## Ge0.32As0.14Se0.54 glass
r²SCAN with HSE06's shift results
remark: a learned potential made the glass
refractive index at 1550 nm: 2.874

## cadmium sulfide (100) (F-43m) on copper(I) iodide (100) (F-43m), lattice match 2
r²SCAN+rVV10 with dielectric-dependent hybrid r²SCAN band edges results
remark: not checked against measurements
valence offset (film less substrate): -1.71 eV
conduction offset (film less substrate): -2.05 eV